First-principles data

At the r2SCAN+rVV10 level, SrCaY2Se4 (P2/m) shows an elastic constant C46 of 22.7 GPa.
At the r2SCAN level, Mg2MoB6 (P6/mmm) shows an elastic constant C11 of 539 GPa, an elastic constant C12 of 73.1 GPa, an elastic constant C13 of 64.8 GPa, an elastic constant C33 of 349 GPa and an elastic constant C44 of 156 GPa.